DFT results

Within r2SCAN+rVV10, TcClF3 [P21/c] is found to have a unit cell volume (20 atoms) of 338.0 Å³ and a volume per atom of 16.90 Å³.